{"compound": "MgZnO2", "space_group": "R3m", "system": "+1.5% biaxial strain in the (0001) plane, other dimensions held", "method": "PET-MAD-S 1.6 (machine-learned potential)", "strain energy [meV atom⁻¹]": 5.360, "half-trace of the in-plane stress tensor (compression negative) [GPa]": 4.641}
{"compound": "NbRuSi", "space_group": "F-43m", "method": "PBEsol", "softest optical mode frequency at q = 0 (negative if unstable) [1/cm]": 201.3}
{"compound": "LaHg2I3", "space_group": "Cmcm", "method": "r2SCAN+rVV10", "magnetic moment per atom [μB per atom]": 0.00}
{"compound": "Ba(N3)I", "space_group": "P4/nmm", "method": "r2SCAN", "highest Γ-point phonon frequency without LO–TO splitting [1/cm]": 2212, "wavenumber of the most intense Raman band in the 120–400 cm⁻¹ region [1/cm]": 173, "differential Raman cross-section per unit volume of the most intense peak between 120 and 400 cm⁻¹ [10⁻⁹ per cm and steradian]": 134.4, "combined scattering efficiency of all Raman peaks from 120 to 400 cm⁻¹ (longitudinal optical phonons omitted) [10⁻⁹ per cm and steradian]": 134.4, "peak area of the strongest Raman mode in the 120–400 cm⁻¹ region normalized to the area of the entire spectrum [%]": 16}
{"compound": "CoCu", "space_group": "P-6m2", "system": "(11-20) facet, thickness t = 6.2 Å", "method": "optB86b-vdW", "magnetic moment per atom [μB per atom]": 0.84}
{"compound": "Ca3BN3", "space_group": "P4/mmm", "system": "-3.6% (001) biaxial strain, out-of-plane dimension fixed", "method": "PBEsol", "remark": "without LO-TO splitting", "highest optical phonon frequency at Γ [1/cm]": 1744}
{"compound": "Ba2Sr", "space_group": "Cmcm", "system": "temperature: 300", "method": "PET-OMat, anharmonic (SCPH), on a structure that the potential relaxed and DFT didn't", "lowest static phonon frequency in the supercell at 300 K (SCPH, machine-learned potential) [1/cm]": 10, "SCPH static frequency of the lowest cell-doubling phonon at 300 K with an MLIP [1/cm]": 10, "degree of anharmonicity at 300 K with zero-point vibrations included (SCPH, ML potential)": 0.24, "F_vib(300 K, SCPH, MLIP) [meV atom⁻¹]": -108.4, "lowest temperature of dynamical stability from SCPH with an MLIP [K]": 0.0}
{"compound": "SrRhN", "space_group": "P42/mmc", "method": "r2SCAN+rVV10", "formation energy per atom [eV per atom]": -0.68}
{"compound": "Ti2GaC MAX phase", "method": "PBEsol", "V/N [Å³/atom]": 13.3}
{"compound": "Rb2Co3O2(SO4)2", "space_group": "C2/m", "method": "r2SCAN", "calculated density [g/cm^3]": 2.63, "energy of cohesion [eV per atom]": 4.42}
{"compound": "Co4Pt", "space_group": "P-3m1", "method": "r2SCAN", "magnetic moment per atom [μB per atom]": 1.52}
{"compound": "RbAuN4", "space_group": "I4/mmm", "method": "r2SCAN", "formation energy per atom [eV per atom]": -0.03}
{"compound": "Cs2AgGaF6", "space_group": "C2/m", "method": "r2SCAN+rVV10", "calculated density [g/cm^3]": 5.30, "decomposition energy ΔEd (compound minus competing phases) [meV atom⁻¹]": 15, "energy of cohesion [eV per atom]": 4.04}
{"compound": "Ca4GeS5", "space_group": "P21/m", "method": "r2SCAN+rVV10", "energy separation to the next band at the valence band maximum [eV]": 1.40, "minimum energy separation to the next conduction band for states near the CBM [eV]": 0.56, "minimum splitting between the top two valence bands near the VBM [eV]": 1.03, "absolute CBM offset between spin channels [eV]": 0.00, "abs(Ev↑ − Ev↓) [eV]": 0.00, "larger of the average electron and hole effective masses [m_e]": 0.58}
{"compound": "HfPt6Cu", "space_group": "Fm-3m", "method": "PBE", "calculated density [g/cm^3]": 18.69, "decomposition energy ΔEd (compound minus competing phases) [meV atom⁻¹]": 48, "energy of cohesion [eV per atom]": 5.94, "DOS at the Fermi level [per eV per atom]": 1.01}
{"compound": "MnNi4Ge", "space_group": "C2/m", "method": "r2SCAN+rVV10", "maximum local magnetic moment [Bohr magnetons]": 3.43, "magnetisation μ0M [T]": 0.00, "absolute spin polarisation at the Fermi level [%]": 0.0, "magnetic energy difference ΔE = E_other − EFM (lowest-energy other order) [meV per magnetic atom]": -51.5}
{"compound": "NaAlAsI", "space_group": "Fmmm", "system": "+1% biaxial strain in the (010) plane", "method": "MACE-MPA-0+D3(BJ) (machine-learned potential)", "strain energy [meV atom⁻¹]": 1.162, "half-trace of the in-plane stress tensor (compression negative) [GPa]": 0.706}
{"compound": "YAuO2", "space_group": "P63/mmc", "system": "on the lattice of ScAuO2", "method": "HSE06", "calculated Eg (direct) [eV]": 2.921}
{"compound": "La2CrN3", "space_group": "Immm", "method": "r2SCAN", "maximum local magnetic moment [Bohr magnetons]": 2.12, "magnetisation μ0M [T]": 0.00, "absolute spin polarisation at the Fermi level [%]": 0.0, "magnetic energy difference ΔE = E_other − EFM (lowest-energy other order) [meV per magnetic atom]": -167}
{"compound": "AlS", "space_group": "P63/mmc", "method": "r2SCAN+rVV10", "V/N [Å³/atom]": 21.9}
{"compound": "B3AsP2", "space_group": "R3m", "method": "r2SCAN", "calculated density [g/cm^3]": 3.80, "decomposition energy ΔEd (compound minus competing phases) [meV atom⁻¹]": 39, "energy of cohesion [eV per atom]": 5.03}
{"compound": "CeCo2Si2", "space_group": "I4/mmm", "method": "r2SCAN", "shear modulus [GPa]": 76, "Young's modulus (Y) [GPa]": 190}
{"compound": "ordered In0.75Al0.25N", "space_group": "R-3m", "method": "r2SCAN", "V/N [Å³/atom]": 11.6}
{"compound": "YN6", "space_group": "P63/m", "method": "r2SCAN, for the best-conducting or the mean polarisation", "remark": "above a zero of ε1 at 0.39 eV that is too damped to count", "energy of the first plasmon for the polarisation of highest conductivity or averaged over polarisations [eV]": 1.67}